Calculated properties

Within r²SCAN, Nb₂Ru₃Mo₄ (#164) is found to have a volume of the unit cell of 139.7 Å³, a number of atoms in the cell of 9 and a volume per atom of 15.52 Å³.

PbSi₃Ge₄ (#6) was studied in GFN1-xTB (tight binding), where its volume of the unit cell equals 201.5 Å³ and its number of formula units Z equals 1.

cubic strontium disilicide was studied in PET-OMAD-S (machine-learned potential), where its volume of the unit cell equals 273.3 Å³ and its number of atoms in the cell equals 12.

ZnPb₄Se₂Te₃ (#119) was studied in r2SCAN+rVV10+SOC, where its volume of the unit cell equals 781.5 Å³ and its number of atoms in the cell equals 20.

Within r²SCAN, La₄Pd₂N (#12) is found to have a volume of the unit cell (14 atoms) of 353.5 Å³.

Within MACE-MPA-0 (machine-learned potential), Mn (P63/mmc) is found to have a volume of the unit cell (4 atoms) of 44.47 Å³.

AgTaP2O6(P2O7) (P212121) was studied in r²SCAN, where its volume of the unit cell (Z = 4) equals 1029 Å³.

CuPd4O5 (P42/m) was studied in r2SCAN+U, where its volume of the unit cell equals 243.2 Å³, its number of formula units Z equals 2 and its volume per atom equals 12.16 Å³.

Within r2SCAN+rVV10, cesium tetrabromomercurate (#62) is found to have a volume of the unit cell (28 atoms) of 1098 Å³ and a volume per atom of 39.20 Å³.

Within GGA-PBEsol, RuCoNiSi6 (P3m1) is found to have a volume of the unit cell (9 atoms) of 120.3 Å³ and a volume per atom of 13.36 Å³.

RbMgP (P4/nmm) was studied in r²SCAN, where its volume of the unit cell equals 160.3 Å³, its number of atoms in the cell equals 6 and its volume per atom equals 26.71 Å³.

Within r2SCAN+U, Tl2InCrF6 (Fm-3m) is found to have a volume of the unit cell of 703.2 Å³ and a number of atoms in the cell of 40.

MoPtGe (#11) was studied in r²SCAN, where its volume of the unit cell (6 atoms) equals 92.60 Å³.

Within GGA-PBE, CsRbPdHgI6 (I-4m2) is found to have a volume of the unit cell (20 atoms) of 883.4 Å³.

Within PET-OMat-S (machine-learned potential), W₅GeSi₉ (#42) is found to have a volume of the unit cell (60 atoms) of 830.4 Å³.

MnCo₇ (#123) was studied in GGA-PBEsol, where its volume of the unit cell (Z = 1) equals 82.33 Å³.

Within r2SCAN+D4, arsenic selenide (#9) is found to have a volume of the unit cell of 579.6 Å³ and a number of atoms in the cell of 20.

cotunnite-type calcium hydride was studied in LDA, where its volume of the unit cell equals 132.3 Å³ and its number of formula units Z equals 4.

Within r²SCAN, Cd₂YBiO₆ (#146) is found to have a volume of the unit cell (hexagonal axes, 30 atoms) of 417.2 Å³.

Within GGA-PBEsol, RuIrCuAl (#99) is found to have a volume of the unit cell (Z = 1) of 52.00 Å³.

Within r²SCAN, Os₃As₂S₄ (#14) is found to have a volume of the unit cell (Z = 2) of 293.6 Å³.

Within GGA-PBE, SnGeO4 (Pmmm) is found to have a volume of the unit cell of 135.2 Å³ and a number of formula units Z of 2.

Ti₈OsCu₂Te (#156) was studied in HSE06+D3, where its volume of the unit cell equals 178.4 Å³ and its number of atoms in the cell equals 12.

Within r²SCAN, LiPd₂H₂ (#139) is found to have a volume of the unit cell of 97.30 Å³ and a number of atoms in the cell of 10.

Within TM, Mg₃ZnO₄ (#123) is found to have a volume of the unit cell of 75.72 Å³ and a number of formula units Z of 1.

Within PW91, PdPtHgTe₃ (#12) is found to have a volume of the unit cell of 614.9 Å³, a number of formula units Z of 4 and a volume per atom of 25.62 Å³.

FeNiB (#46) was studied in PET-OMat-S (machine-learned potential), where its volume of the unit cell equals 107.0 Å³ and its number of formula units Z equals 4.

Within GGA-PBEsol, RbLiH₂Br₂Cl₂ (#5) is found to have a volume of the unit cell of 396.1 Å³ and a number of formula units Z of 2.

Within r²SCAN, CaGe₂O₅ (#55) is found to have a volume of the unit cell (Z = 4) of 347.2 Å³ and a volume per atom of 10.85 Å³.

MgInNpCl₆ (#163) was studied in r2SCAN+U, where its volume of the unit cell equals 562.0 Å³ and its number of formula units Z equals 2.

Within r²SCAN, Y2CoRuSi2 (P-4m2) is found to have a volume of the unit cell of 109.1 Å³, a number of atoms in the cell of 6 and a volume per atom of 18.18 Å³.

CsInTe (#63) was studied in GGA-PBEsol, where its volume of the unit cell (Z = 4) equals 490.3 Å³.